monoclinic La2Mg3Zn2 (C2/m, no. 12)
functional: r²SCAN
R(450 nm): 63 %
R(550 nm): 67 %
R(633 nm): 65 %
R(650 nm): 64 %

triclinic Se3V2 (P-1, no. 2)
functional: r²SCAN
single-crystal elastic constant C45: -1.3 GPa
single-crystal elastic constant C46: 3.5 GPa
single-crystal elastic constant C56: 0.1 GPa

CaTi(PO4)2 (C2/m), electrons
functional: r2SCAN+SOC
highest power factor normalised by the relaxation time at 300 K: 17 ×10¹⁰ W/(m K² s)
highest power factor normalised by the relaxation time at 600 K: 21 ×10¹⁰ W/(m K² s)
highest power factor normalised by the relaxation time at 900 K: 21 ×10¹⁰ W/(m K² s)

tetragonal Hf3NbZn12 (P4/mmm, no. 123)
functional: r²SCAN
interband contribution to ε2 at 0.5 eV: 43
interband contribution to ε2 at 0.75 eV: 29
interband contribution to ε2 at 1 eV: 25
interband contribution to ε2 at 1.25 eV: 25
interband contribution to ε2 at 1.5 eV: 20
interband contribution to ε2 at 2 eV: 12

monoclinic AuCa2Ga3 (Cm, no. 8), -2.4% [001] uniaxial strain
functional: HSE
average volume per atom: 21.2 Å3/atom

tetragonal AgTiZr (I4mm, no. 107)
functional: PET-OMat-S (machine-learned potential)
remark: without LO-TO splitting
ω_max(Γ): 247 cm-1

monoclinic BiO3Y3 (C2/m, no. 12), negative charge carriers (e⁻)
functional: HSE06+SOC
highest power factor normalised by the relaxation time at 300 K: 14 ×10¹⁰ W/(m K² s)
highest power factor normalised by the relaxation time at 600 K: 20 ×10¹⁰ W/(m K² s)
highest power factor normalised by the relaxation time at 900 K: 25 ×10¹⁰ W/(m K² s)

Sc0.625Y0.375AlO3 (Pnma), random alloy
functional: HSE
band gap from the valence band maximum to the conduction band edge near k = (0, 0, 0.27): 6.66 eV
band gap from the valence band maximum to the conduction band edge near k = (0, 0.43, 0): 6.67 eV
energy gap to the conduction band edge at the zone-boundary point k = (0, 0.5, 0.5): 6.69 eV
band gap from the valence band maximum to the conduction band edge near k = (0, 0, 0.13): 6.72 eV
band gap from the valence band maximum to the conduction band edge near k = (0.33, 0, 0): 6.75 eV
energy gap to the conduction band edge at the zone-boundary point k = (0.5, 0, 0): 6.81 eV

CsRbAu2 (Amm2)
functional: r²SCAN
DOS effective mass md* of the conduction band: 0.61 m₀
effective density of states in the conduction band at 300 K: 1.2e+19 per cm³
energy difference between the first and second conduction bands: 1.42 eV
valence-band hole effective mass: 0.39 m₀
hole DOS mass mdh: 0.57 m₀
Nv at 300 K: 1.1e+19 per cm³

KNaThF6 (P-3), electrons
functional: r2SCAN+SOC
remark: The electrons are so heavy that they may hop rather than move in bands, which the calculation assumes
thermopower S with 1e+18 carriers/cm³ at 300 K: -770 μV/K
thermopower S with 1e+19 carriers/cm³ at 300 K: -572 μV/K
thermopower S with 1e+20 carriers/cm³ at 300 K: -373 μV/K
thermopower S with 1e+21 carriers/cm³ at 300 K: -171 μV/K

TaRuNi4 (F-43m)
functional: HISS
remark: doubtful: the run may have ended in a false, metastable or unconverged electronic or spin state; without LO-TO splitting
ω_max(Γ): 499 cm-1

cubic IrRuVZn (F-43m, no. 216)
functional: r²SCAN
density of states at the Fermi level with spin-orbit coupling: 0.14 per eV per atom
atomisation energy per atom including spin-orbit effects: 5.10 eV/atom

cubic MnRe2V (Fm-3m, no. 225), double counting: fixed, bands: r2scan, kelvin: 600
functional: r2SCAN+DMFT at 600 K with a fixed double counting, paramagnetic
paramagnetic DMFT band gap: 0.0 eV
DMFT local moment m_loc on long timescales: 1.43 Bohr magnetons
equal-time local moment from DMFT: 2.33 Bohr magnetons

cubic Cd3Cl12MgRb4 (Im-3m, no. 229)
functional: r2SCAN+rVV10 shifted to the HSE06 gap
absorption threshold for vertical transitions at α = 10 μm⁻¹: 5.87 eV
direct-transition absorption coefficient α(589 nm): 0.00 per μm
limiting efficiency of a 0.5-micrometre-thick solar cell based on the direct absorption spectrum: 0.0 %

tetragonal AsCaCu2Si (I4mm, no. 107)
functional: GGA-PBEsol
elastic constant C33: 182.5 GPa
elastic constant C44: 62.39 GPa
Drude ħω_p (rms average over x, y and z): 4.627 eV
basal-plane Drude plasma energy ħω_p: 4.896 eV
ωp ∥ c: 4.037 eV
direction-averaged resistivity scaling figure of merit (ρ0λ): 18.77 10⁻¹⁶ Ω m²

hexagonal In3Rh2Ti3 (P-62m, no. 189)
functional: r²SCAN
interband contribution to ε2 at 3 eV: 16
interband contribution to ε2 at 5 eV: 9.6

monoclinic I6TeTl2 (P21/c, no. 14)
functional: r2SCAN+rVV10
Pugh's ratio B/G: 2.90
longitudinal wave velocity: 2.00 km s⁻¹
S-wave velocity VS: 0.97 km s⁻¹
mean acoustic wave velocity: 1.09 km s⁻¹
TD: 95 K
minimum lattice contribution to the thermal conductivity: 0.19 W/(m K)

monoclinic F6RuY (C2/m, no. 12)
functional: r²SCAN
number of 4d electrons per yttrium atom in filled states: 0.9
mean energy of the filled yttrium 4d states measured from the valence band edge: -5.93 eV
number of 4d electrons per ruthenium atom in filled states: 6.0
mean energy of the filled ruthenium 4d states measured from the valence band edge: -2.25 eV
number of 2p electrons per fluorine atom in filled states: 5.6
mean energy of the filled fluorine 2p states measured from the valence band edge: -5.41 eV

rhombohedral AgAsSn (R-3m, no. 166)
functional: rev-vdW-DF2
formation energy: 0.06 eV/atom

monoclinic O8P2SrTe (P21/c, no. 14)
functional: r²SCAN
strontium electric field gradient (Vzz): -4.24 ×10²¹ V/m²
ηQ(Sr): 0.96
Sr quadrupolar coupling constant CQ (absolute value): 31.2 MHz
highest ν_NQR(Sr): 4.80 MHz
tellurium electric field gradient (Vzz): -38.1 ×10²¹ V/m²
ηQ(Te): 0.35

rhombohedral AgBr6InSn2 (R3, no. 146)
functional: HSE
theoretical band gap Eg: 2.39 eV

SrCa3Po4 (Pm-3m)
functional: vdW-DF-C09
formation energy: -1.52 eV/atom

monoclinic HfN6Ta2Zr3 (Cm, no. 8), neutral Hf on the Ta site (site 1 of 2), periodic cell with 36 atoms
functional: r²SCAN
average DOS within approximately ±0.4 eV of the Fermi level: 0.317 states/eV per atom

LuN2 (Fm-3m), on the lattice of NpN2
functional: LDA
theoretical band gap Eg: 0.00 eV